Laboratory data

As measured, Pb is found to have a Sommerfeld coefficient of 2.98 mJ/(mol K²). USn3 was studied experimentally, and its Sommerfeld coefficient equals 164 mJ/(mol K²).